Computed values

When Ba2Sm2Fe4O11 (space group Cmmm) is calculated with HSE06 (remark: 4f moments left out), the maximum absolute site-projected moment within Fe spheres is 3.88 μB.